Formula & Space group & Method & Result \\
\hline
hexagonal Br2 Cr1 F2 K1 & P-62m, no. 189 & r²SCAN+U & volume of the conventional unit cell (Z = 3) 406.6 Å³ \\
Cs2CuGaP2 & P42/m & DFT (r2SCAN) & cell volume V (12 atoms) 352.3 Å³; volume per atom 29.36 Å³ \\
tetragonal hafnium tungsten oxide (HfWO$_5$) & I4mm, no. 107 & DFT-PBE & unit cell volume (14 atoms) 274.1 Å³ \\
C2H2O4 & P21/c & HSE06+D3(BJ) & cell volume (Z = 2) 155.6 Å³; volume per atom 9.723 Å³ \\
tetragonal ordered InP$_{0.5}$Sb$_{0.5}$ & P-4m2, no. 115 & PET-OMAD-S (machine-learned potential) & unit cell volume (4 atoms) 118.9 Å³; volume per atom 29.71 Å³ \\
rhombohedral La-Mn-Co compound LaMnCo$_2$ & R-3m, no. 166 & DFT (r2SCAN) & unit cell volume (hexagonal axes, 12 atoms) 236.4 Å³ \\
trigonal lanthanum bismuth titanium oxide (LaBi$_2$TiO$_6$) & P3m1, no. 156 & DFT-PBE & unit cell volume 147.8 Å³; number of atoms in the cell 10 \\
tetragonal indium titanium iridium oxide (InTiIrO$_6$) & P4$_2$nm, no. 102 & DFT (r2SCAN) & unit-cell volume 204.3 Å³; number of atoms in the cell 18; volume per atom 11.35 Å³ \\